DFT results

Task: estimate the PET-OMAD-S (machine-learned potential) result for tetragonal TaV₅Rh₂ [P4̄m2].
Answer: volume of the conventional unit cell (Z = 1) 110.1 Å³

Task: estimate the HSE06+D3(BJ) result for trigonal NbW₃S₂Se₆ [P3m1].
Answer: volume of the unit cell 224.2 Å³, number of formula units Z 1 and volume per atom 18.69 Å³